| Compound | Space group | System | Functional | γ<sub>surf</sub> [J/m2] |
|---|---|---|---|---|
| Mn<sub>4</sub>SiTe<sub>2</sub> | I4/mmm, tetragonal | (001) face | r²SCAN+rVV10 | 0.2 |
| PrGaO<sub>3</sub> (praseodymium gallate) | R-3c, rhombohedral | (10-14) face | r2SCAN meta-GGA | 1.2 |
| Mo11RuSi24 | P1 | (1-10) surface | r2SCAN meta-GGA | 1.8 |
| chalcopyrite LiInSe2 | I-42d | (102) surface | r²SCAN+rVV10 | 0.6 |